Task: estimate the GGA-PBEsol result for WRuCoPd [Pmmm, orthorhombic].
Answer: lowest optical phonon frequency at Γ (imaginary shown as negative) 63.91 cm^-1

Q: What does r2SCAN+U give for WO₂ [Fm3̄m, cubic]?
A: The Nv at room temperature is 1.2e+20 cm⁻³, the valence-band separation Ev1 − Ev2 within the VBM spin channel is 0.94 eV and the energy spacing ΔE between the α- and β-spin valence-band tops is 1.35 eV.

Q: What does r2SCAN+rVV10 with HSE06 band edges give for Sr vacancy in Sr3Si2As4 [C2/c] (site 4e at 0 0.06 0.25, in the growth that favours it most) (remark: further charges may be stable)?
A: The formation energy at the VBM for charge state +2 is 3.24 eV, the formation energy at the VBM for charge state +1 is 2.68 eV, the formation energy at the VBM for charge state 0 is 2.84 eV and the formation energy at the VBM for charge state -2 is 3.44 eV.

Q: What does r²SCAN give for LuNiPb [P6̄2m, hexagonal]?
A: The % change in a per 1% change in cell volume is 0.28 and the axial strain εc (%) at a volume strain of 1% is 0.44.

Q: What does r2SCAN+rVV10 give for Sn(100) on Ru-ended RuSi(111) (caesium chloride structure)?
A: The reversible work per unit area to separate the interface into two free surfaces is 2.61 J/m^2, the Wad (capped at 2γ_metal) is 1.19 J/m^2, the contact angle θ is 0 deg and the interfacial spacing d is 1.82 Å.

Task: estimate the r2SCAN+D4 result for CuBC₄N₄ [P4̄3m, cubic].
Answer: calculated maximum bandgap in the neighbourhood of the Fermi energy 3.474 eV and calculated occupied-unoccupied gap 3.474 eV

Task: estimate the r²SCAN result for K₂C₂O₄ [Pbam, orthorhombic].
Answer: B0 37 GPa

Q: What does HSE give for Sr₄BiPI₂ [P2/m, monoclinic]?
A: The calculated minimum direct band gap is 1.44 eV, the calculated energy gap including spin-orbit interaction is 1.13 eV and the calculated lowest direct energy gap with spin–orbit effects is 1.13 eV.

Task: estimate the r2SCAN+rVV10 result for Tl₃SBr [C2/m, monoclinic].
Answer: size of the Br NMR quadrupolar coupling CQ 20.8 MHz and highest zero-field quadrupole resonance frequency of the Br nuclei 11.0 MHz

Task: estimate the r2SCAN shifted to the HSE06 gap result for Cs4(HSeO4)2(H3AsO4)(SeO4) [P21].
Answer: refractive index in the long-wavelength limit 1.60, optical dielectric constant 2.56, RI at 589 nm 1.61, Δn(λ → ∞) 0.031, birefringence value (Δn) at λ = 589 nm 0.033 and Abbe number 59

Task: estimate the r²SCAN result for an I dopant on a Se site (ISe) (site 3 of 3) in enargite-type Cu₃PSe₄ (1 in every 16 substituted).
Answer: length of lattice vector a 7.827 Å, lattice constant b 6.707 Å, length of lattice vector c 6.396 Å, mean dopant-site bond length (CN = 4) 2.704 Å and relative change in mean atomic volume 2.856 %

Q: What does r2SCAN+U+rVV10 give for CsMgTiBr₆ [C2, monoclinic]?
A: The Nv at room temperature is 4.9e+20 cm⁻³, the valence-band separation Ev1 − Ev2 within the VBM spin channel is 1.09 eV and the energy spacing ΔE between the α- and β-spin valence-band tops is 1.13 eV.

Q: What does r2SCAN+rVV10 give for a (001)-oriented surface of NbSe₃ [P2₁/m, monoclinic] (top layer Se, then Nb, a half layer of Se and Se and, on the other side, top layer a half layer of Se, then Nb, Se, Se, Se, 2 Se, Nb, Nb, 2 Se, Se, Se, Se, Se, Nb, Nb, 2 Se and Se)?
A: The average surface energy is 0.46 J/m^2 and the mean surface stress (fxx + fyy)/2 (tension positive) is 0.1 N/m.

Task: estimate the r2SCAN with spin–orbit coupling result for Cu2FeInTe4 [I-4].
Answer: MCA constant 0.46 MJ/m³ and magnetocrystalline anisotropy (MCA) 0.64 meV per magnetic atom

Q: What does PBEsol+DMFT give for LuNi2B2C [I4/mmm]?
A: The largest persistent d-electron local moment in the paramagnet is 0.037 μ_B, the instantaneous d-shell moment (maximum over sites) is 1.049 μ_B and the mass enhancement factor is 1.168.

Q: What does r2SCAN with spin–orbit coupling give for Ag₂SnSeS₂ [Cmc2₁, orthorhombic] (remark: The undoped crystal's own electrons and holes change the coefficient by 10 μV/K or more up to 10¹⁹ per cm³ at 600 K and up to 10²⁰ at 900 K, and the second set's often at heavier doping and lower temperature too. Those values, of which some even have their sign reversed, hang on the gap, and on giving electrons and holes the same relaxation time. r2SCAN usually makes a gap too narrow. HSE06 gives these bands a gap of 1.04 eV)?
A: The intrinsic a-axis thermopower at room temperature is -690 μV/K, the intrinsic a-axis thermopower at 600 K is -343 μV/K, the intrinsic a-axis thermopower at 900 K is -238 μV/K, the undoped b-axis Seebeck coefficient at room temperature is -595 μV/K, the undoped b-axis Seebeck coefficient at 600 K is -273 μV/K and the undoped b-axis Seebeck coefficient at 900 K is -177 μV/K.